We ran DFT-PBEsol on As1 Be1 P1 Pb1 [I2_12_12_1, #24] (constrained to the BeSnPAs lattice) and found that its density of states within about 0.2 eV of the Fermi level is 0.055 states/eV per atom.
When a configurationally random alloy of Ca1.125Sr1.875SiO [Pnma, #62] is calculated with DFT-HSE06, the computed band gap with spin-orbit coupling is 0.62 eV and the computed gap bowing is 0.14 eV.
When YLi5F8 [I-4m2] is calculated with SevenNet-l3i5 (machine-learned potential), the volume is 10 Å³/atom.
We ran DFT-HSE06 on Be1 C2 Ca1 O6 [C222_1, #20] and found that its computed least direct gap is 7.33 eV.
We ran DFT-HSE06 on Ca1 Cl2 H1 [C2/m, #12] and found that its computed band gap is 7.1 eV.
When P1 Sc2 Se1 [R-3m, #166] is calculated with MACE-MPA-0 (machine-learned potential), the elastic constant C44 is 66.36 GPa, the Poisson's ratio (Hill average) is 0.204, the longitudinal speed of sound in a polycrystal is 6.110 km/s, the transverse speed of sound in a polycrystal is 3.724 km/s and the elastic Debye temperature is 454.0 K.
We ran DFT-r2SCAN on Bi1 Ga1 O6 Sb1 [P-31c, #163] and found that its mean Bader basin volume (Bi) is 15.7 Å³, its mean Bader basin volume (Ga) is 6.9 Å³, its mean Bader basin volume (Sb) is 8.9 Å³ and its mean Bader basin volume (O) is 13.2 Å³.
When In5 Lu1 Rh1 [P4/mmm, #123] is calculated with PBEsol+DMFT, the largest lasting moment of a d shell in the paramagnet is 0.029 μB, the largest instantaneous moment of a d shell is 1.114 μB and the mass enhancement of the quasiparticles is 1.019.
When Rh2 Ru1 Zn1 [I-4m2, #119] is calculated with DFT-PBEsol, the elastic constant C13 is 201.0 GPa, the elastic constant C33 is 350.2 GPa, the elastic constant C44 is 139.8 GPa, the Drude plasma energy (along c) is 3.689 eV, the resistivity times mean free path, ρλ (mean over directions) is 7.524 10⁻¹⁶ Ω m² and the resistivity times mean free path, ρλ (in the basal plane) is 6.469 10⁻¹⁶ Ω m².
We ran HSEsol on the Ba2 Bi2 Mg1 (100) surface [Cmc2_1, #36] (film 9.9 angstroms in thickness) and found that its computed band gap is 0.8 eV.
When stenonite (Sr2Al(CO3)F5) is calculated with DFT-r2SCAN, the electron Frohlich coupling is 4.00, the electron polaron binding is 210 meV, the electron polaron mass is 1.6 m_e and the mean longitudinal polar phonon is 50 meV.
We ran r2SCAN with HSE06 band edges on a zinc-on-gallium antisite defect in defect chalcopyrite ZnGa2S4 [I-4, #82] (on the 2b lattice site at 0, 0, 0.5) (remark: further charges may be stable) and found that its zero phonon line (electron capture at charge 0) is 2.80 eV, its relaxation energy (electron capture at charge 0) is 0.51 eV, its mean phonon energy (electron capture at charge 0) is 24 meV, its lower bound on the Huang Rhys factor (electron capture at charge 0) is 21.0, its classical barrier to nonradiative capture (electron capture at charge 0) is 2.55 eV and its emission peak if radiative (electron capture at charge 0) is 2.29 eV.
We ran PBEsol + SOC on Mn2 Nb1 Ta1 [P4/mmm, #123] and found that its phonon energy below which half of the resistivity at 77 K lies is 18 meV.
We ran DFT-r2SCAN on Hf1 Mg1 O6 W1 [P4_2nm, #102] (temp. 300 K) and found that its median free path (heat carriers) is 35 nm, its median speed (heat carriers) is 2.9 km/s and its median lifetime (heat carriers) is 8.3 ps.
When VMoCo6 [P4/mmm] is calculated with DFT-r2SCAN, the mean field temperature is 423 K, the Curie Weiss temperature is -517 K and the magnon bandwidth is 719 meV.
We ran DFT-r2SCAN on Fe1 P2 Ru1 [P2_1/m, #11] ((001)-plane biaxial strain: -0.5%) and found that its density of states within about 0.2 eV of the Fermi level is 0.291 states/eV per atom, its spin polarisation near the Fermi level is -18.16 % and its largest spin moment on one atom is 0.577 μB.